compound  space group  method  result
cubic ordered Hf₀.₂₅Zr₀.₇₅N  Pm-3m  DFT-r2SCAN  shear modulus 161 GPa; Young's modulus 403 GPa
WCo2Ni  I4/mmm  DFT-r2SCAN  density of states within about 0.2 eV of the Fermi level 1.047 states/eV per atom; mean Fermi velocity 2.401 10⁵ m/s
monoclinic FeCoPd₃  P2₁/m  DFT-r2SCAN  field gradient Vzz (Fe) 0.66 ×10²¹ V/m²; field gradient's asymmetry (Fe) 0.09; field gradient Vzz (Co) -0.88 ×10²¹ V/m²; field gradient's asymmetry (Co) 0.65; quadrupole coupling size (Co) 8.91 MHz; highest NQR line (Co) 1.82 MHz
triclinic C₁₉H₁₆FeOS  P1  r²SCAN+SOC  valence spin splitting 4 meV; conduction spin splitting 0.00 meV